Computed values

rVV10 run on MoSeTe (#187) finished: cell volume (Z = 2) = 142.9 Å³
r²SCAN run on Nb3Se5 (#1) finished: unit cell volume = 335.5 Å³, number of atoms in the cell = 16
CHGNet 0.3.0 (machine-learned potential) run on Pr2CuO4 (#139) finished: unit cell volume (Z = 2) = 199.7 Å³
HSE06+D3(BJ) run on GeP (#12) finished: unit cell volume (Z = 4) = 164.8 Å³
GGA-PBEsol run on Sc2RuFeO6 (#123) (remark: doubtful) finished: volume of the conventional unit cell = 105.2 Å³, number of atoms in the cell = 10
GGA-PBEsol run on SrAgTeBr (P4/nmm) finished: conventional cell volume = 216.1 Å³, number of atoms in the cell = 8, volume per atom = 27.01 Å³
PET-OMAD-S (machine-learned potential) run on delafossite PdCoO2 (R-3m) finished: volume of the conventional unit cell (hexagonal axes) = 120.8 Å³, number of atoms in the cell = 12
SOGGA run on Ca2Au4ZnGaIn2 (#21) finished: unit-cell volume = 423.5 Å³, number of formula units Z = 2